{"formula": "AlO6ScZn3", "sg": "R3m", "xc": "PBEsol", "conventional cell volume (hexagonal axes) [Å³]": 367.9, "number of atoms in the cell": 33}
{"formula": "MgNb2O6", "sg": "P21/c", "xc": "r2SCAN", "conventional cell volume [Å³]": 207.0, "number of formula units Z": 2}
{"formula": "yttrium niobate", "sg": "P-4m2", "xc": "r2SCAN+D3(BJ)-ATM", "conventional cell volume [Å³]": 68.30, "number of atoms in the cell": 6, "volume per atom [Å³]": 11.38}
{"formula": "Be2Cu2O5", "sg": "Pca21", "xc": "r2SCAN", "conventional cell volume (72 atoms) [Å³]": 652.3}
{"formula": "Hf3O8Zr", "sg": "Cmmm", "xc": "PET-OMat-S (machine-learned potential)", "conventional cell volume [Å³]": 262.6, "number of formula units Z": 2}
{"formula": "InAl7N5P3", "sg": "Pm", "xc": "PBEsol", "conventional cell volume [Å³]": 228.1, "number of formula units Z": 1}
{"formula": "LiNPb", "sg": "P63mc", "xc": "vdW-DF-cx", "conventional cell volume (Z = 2) [Å³]": 101.7}
{"formula": "CoFeMnNi", "sg": "R3m", "xc": "MEAM (force field)", "conventional cell volume (hexagonal axes, 12 atoms) [Å³]": 138.1}
{"formula": "Ni4S4Zr", "sg": "I-42m", "xc": "HSE12", "conventional cell volume [Å³]": 296.4, "number of formula units Z": 2}
{"formula": "NbS2", "sg": "P-3m1", "xc": "LDA", "conventional cell volume (Z = 1) [Å³]": 53.16}
{"formula": "C2CsLuO6", "sg": "C2/c", "xc": "MS2", "conventional cell volume [Å³]": 604.0, "number of formula units Z": 4, "volume per atom [Å³]": 15.10}
{"formula": "N3PbY4", "sg": "P63/mmc", "xc": "r2SCAN", "conventional cell volume [Å³]": 285.6, "number of atoms in the cell": 16}
{"formula": "Mo4N5Zr", "sg": "Immm", "xc": "PET-MAD-S 1.6 (machine-learned potential)", "conventional cell volume [Å³]": 212.9, "number of atoms in the cell": 20}
{"formula": "Al2CuTa", "sg": "I4/mmm", "xc": "PET-OMat-S (machine-learned potential)", "conventional cell volume [Å³]": 123.8, "number of formula units Z": 2}
{"formula": "rutile germanium dioxide", "sg": "P42/mnm", "xc": "PBEsol", "conventional cell volume [Å³]": 56.56, "number of formula units Z": 2}
{"formula": "CuFeSb", "sg": "P4/nmm", "xc": "r2SCAN", "conventional cell volume (6 atoms) [Å³]": 95.70}
{"formula": "AlInN5Sc3", "sg": "I4mm", "xc": "PBEsol", "conventional cell volume [Å³]": 220.6, "number of formula units Z": 2, "volume per atom [Å³]": 11.03}
{"formula": "CaZnSbF", "sg": "P4/nmm", "xc": "LDA", "conventional cell volume (Z = 2) [Å³]": 148.2, "volume per atom [Å³]": 18.53}
{"formula": "BeB7", "sg": "Cm", "xc": "r2SCAN", "conventional cell volume (32 atoms) [Å³]": 234.6, "volume per atom [Å³]": 7.330}
{"formula": "TiBe2Si2", "sg": "I4/mmm", "xc": "PBEsol", "conventional cell volume [Å³]": 124.1, "number of atoms in the cell": 10}
{"formula": "O7PbTi3", "sg": "C2/c", "xc": "r2SCAN", "conventional cell volume (Z = 8) [Å³]": 1036}
{"formula": "CrN5Ti4", "sg": "R-3m", "xc": "PET-OMat-S (machine-learned potential)", "conventional cell volume (hexagonal axes, 30 atoms) [Å³]": 283.0}
{"formula": "YAu3B2", "sg": "P6/mmm", "xc": "vdW-DF2", "conventional cell volume (6 atoms) [Å³]": 104.1}
{"formula": "GdFe3(BO3)4", "sg": "R32", "xc": "vdW-DF2", "conventional cell volume (hexagonal axes, 60 atoms) [Å³]": 643.2}
{"formula": "Al2InNP2", "sg": "I-4m2", "xc": "PBEsol", "conventional cell volume [Å³]": 211.5, "number of formula units Z": 2}
{"formula": "Al2O6Te", "sg": "P-31m", "xc": "PET-OMAD-S (machine-learned potential)", "conventional cell volume (Z = 1) [Å³]": 86.44}
{"formula": "Ag3FO4S", "sg": "P-43m", "xc": "SevenNet-l3i5 (machine-learned potential)", "conventional cell volume [Å³]": 131.7, "number of formula units Z": 1}
{"formula": "CdMgTe4Zn2", "sg": "Pmm2", "xc": "PET-MAD-S 1.6 (machine-learned potential)", "conventional cell volume [Å³]": 250.7, "number of formula units Z": 1}
{"formula": "Ba2CdGa2O6", "sg": "C2/m", "xc": "BEEF-vdW", "conventional cell volume (22 atoms) [Å³]": 375.3}
{"formula": "Cd5SSe4", "sg": "P3m1", "xc": "r2SCAN+rVV10", "conventional cell volume [Å³]": 554.2, "number of atoms in the cell": 20, "volume per atom [Å³]": 27.71}
{"formula": "Cu3Ge2Sc3Si", "sg": "P-62m", "xc": "HSE06", "conventional cell volume (Z = 1) [Å³]": 144.6}
{"formula": "trigonal tellurium", "sg": "P3121", "xc": "LAK", "conventional cell volume (3 atoms) [Å³]": 127.1}